Q: What does GGA-PBEsol give for NaLiSe in P4/nmm, #129?
A: The Cp(300 K) is 70.65 J/(mol K), the standard entropy at 298.15 K is 93.87 J/(mol K), the static refractive index n(0) averaged over directions is 2.134 and the extraordinary minus ordinary refractive index is -0.034.

Task: estimate the GGA-PBEsol result for Ca2SrO3 in P-3m1, #164.
Answer: Cp(300 K) 132.18 J/(mol K), standard entropy at 298.15 K 136.44 J/(mol K), static refractive index n(0) averaged over directions 1.971 and extraordinary minus ordinary refractive index 0.002

Task: estimate the GGA-PBEsol result for NaCl-type scandium arsenide (ScAs) (remark: doubtful: differences from other cells or methods may come from unequal k-meshes, smearings or other settings).
Answer: Cp(300 K) 46.94 J/(mol K) and standard entropy at 298.15 K 58.56 J/(mol K)

Q: What does GGA-PBEsol give for Ca2SbI in R-3m, #166?
A: The Cp(300 K) is 99.96 J/(mol K), the standard entropy at 298.15 K is 175.52 J/(mol K) and the static refractive index n(0) averaged over directions is 2.693.